Simulation summary

We ran PBEsol on cubic Mg4AgAu3 in Im-3m, No. 229 and found that its calculated E_g is 0.00 eV.
When hexagonal ScBe3P3 in P63/mmc, No. 194 is calculated with r²SCAN+rVV10, the mass density is 2.64 g/cm³, the energy relative to competing phases is 44 meV/atom, the energy of cohesion is 4.49 eV atom⁻¹ and the DOS at the Fermi level is 0.04 per eV per atom.